Computed values

[r²SCAN0] Ni3TeO6 [R3]: Debye temperature = 583 K
[r²SCAN0] rocksalt zirconium carbide [Fm-3m]: Debye temperature = 747 K; vs lab value: Debye temperature 700 K (from elastic constants, per gram-atom basis, average or preferred value)